{"compound": "AgIr₇", "space_group": "P4/mmm, #123", "method": "SevenNet-0 (machine-learned potential)", "cell volume (8 atoms) [Å³]": 121.1}
{"compound": "Na₂Nb₂Se₃S", "space_group": "P3m1, #156", "method": "DFT (PBEsol)", "unit cell volume (8 atoms) [Å³]": 154.6}